Simulation summary

We ran r²SCAN on B4Sc3Zn (Pmmm, No. 47) (spin-orbit: if heavy) and found that its r2SCAN resistivity of a square wire of width 8 nm at 300 K, including any spin-orbit correction is 24.4 micro-ohm cm. We ran r²SCAN on Al3CuNi (Cmcm, No. 63) (spin-orbit: if heavy) and found that its r2SCAN resistivity of a square wire of width 8 nm at 300 K, including any spin-orbit correction is 17.9 micro-ohm cm. When Li2Pd2Si (Fddd, No. 70) is calculated with r²SCAN, the r2SCAN resistivity of a square wire of width 8 nm at 300 K, including any spin-orbit correction is 25.7 micro-ohm cm, the Drude relaxation time at 300 K (r2SCAN, with any spin-orbit correction) is 13.2 fs, the ρph(77 K) from Ziman's resistivity formula is 2.31 micro-ohm cm, the Drude plasma frequency from r2SCAN, SOC-corrected where applicable is 4.91 eV, the temperature coefficient of the phonon-limited resistivity at 300 K (r2SCAN, with any spin-orbit correction) is 0.376 % per K and the r2SCAN electrical resistivity anisotropy ratio (max/min, including any SOC correction) is 1.23. We ran r²SCAN on O5Sc4 (I4/m, No. 87) (spin-orbit: if heavy) and found that its r2SCAN resistivity of a square wire of width 8 nm at 300 K, including any spin-orbit correction is 30.1 micro-ohm cm. When B3OSc2 (R-3m, No. 166) (spin-orbit: if heavy) is calculated with r²SCAN, the r2SCAN resistivity of a square wire of width 8 nm at 300 K, including any spin-orbit correction is 30.4 micro-ohm cm. We ran r²SCAN on Cu2In2Pd5 (P42/mnm, No. 136) (spin-orbit: if heavy) and found that its r2SCAN resistivity of a square wire of width 8 nm at 300 K, including any spin-orbit correction is 17.4 micro-ohm cm. When B4MgTi (P6/mmm, No. 191) (spin-orbit: if heavy) is calculated with r²SCAN, the r2SCAN resistivity of a square wire of width 8 nm at 300 K, including any spin-orbit correction is 18.5 micro-ohm cm. We ran r²SCAN on YAlC (Cmcm) and found that its r2SCAN resistivity of a square wire of width 8 nm at 300 K, including any spin-orbit correction is 41.1 micro-ohm cm, its Drude relaxation time at 300 K (r2SCAN, with any spin-orbit correction) is 28.8 fs, its Ziman resistivity ρe-ph at T = 77 K (r²SCAN plus SOC correction, if any) is 1.87 micro-ohm cm, its Drude plasma frequency from r2SCAN, SOC-corrected where applicable is 2.77 eV, its temperature coefficient of the phonon-limited resistivity at 300 K is 0.459 % per K and its r2SCAN electrical resistivity anisotropy ratio (max/min, including any SOC correction) is 2.28.